Task: estimate the DFT (r2SCAN) result for C15 HfFe<sub>2</sub> (No. 227).
Answer: states at the Fermi level per eV per atom of its element (Hf 5d) 0.39 and states at the Fermi level per eV per atom of its element (Fe 3d) 0.37

Task: estimate the r²SCAN+rVV10 with HSE06 band edges result for Fd-3m Si(100) on P63/mmc WS2(0001).
Answer: valence offset (film less substrate) 0.37 eV and conduction offset (film less substrate) -0.02 eV

Q: What does DFT (r2SCAN) give for AgSe<sub>2</sub> (No. 58)?
A: The elastic constant (C11) is 88.3 GPa, the elastic constant (C12) is 51.1 GPa, the elastic constant (C13) is 46.5 GPa, the elastic constant (C22) is 78.6 GPa, the elastic constant (C23) is 43.5 GPa and the elastic constant (C33) is 67.6 GPa.

Task: estimate the DFT (PBEsol) result for HfTe (No. 109).
Answer: lowest optical phonon at the zone centre (negative if imaginary) 95.41 cm⁻¹

Task: estimate the r²SCAN+rVV10 result for TaV<sub>2</sub>S<sub>6</sub> (No. 2).
Answer: volume 19.4 Å³ per atom

Q: What does DFT (r2SCAN) give for CoSnSi (P21/m)?
A: The elastic Debye temperature is 322.6 K.

Task: estimate the DFT (r2SCAN) result for B1 YP.
Answer: colour CIELAB (L*) 66, colour CIELAB (a*) 2, colour CIELAB (b*) 1 and colour CIELAB (C*) 2

Task: estimate the DFT (r2SCAN) result for Li<sub>4</sub>CaB<sub>10</sub>O<sub>16</sub>(OH)<sub>4</sub> (No. 30).
Answer: field gradient Vzz (Ca) -3.58 ×10²¹ V/m², field gradient's asymmetry (Ca) 0.24, quadrupole coupling size (Ca) 3.53 MHz and highest NQR line (Ca) 0.752 MHz

Task: estimate the OFR2 result for CeCu2Si2 (I4/mmm).
Answer: elastic constant C33 201 GPa, elastic constant C44 89.7 GPa and elastic constant C66 66.0 GPa

Q: What does vdW-DF-cx give for Rb2Sr8Te9 (R-3m)?
A: The net moment is 0.00 μB per atom.

Q: What does HSE12 give for AuInPd (No. 216)?
A: The density of states within about 0.4 eV of the Fermi level is 0.339 states/eV per atom and the highest zone-centre vibration of the computed cell is 163.5 cm⁻¹.

Q: What does DFT (r2SCAN) give for Mg<sub>2</sub>ZrAl (No. 123)?
A: The bulk modulus is 74 GPa.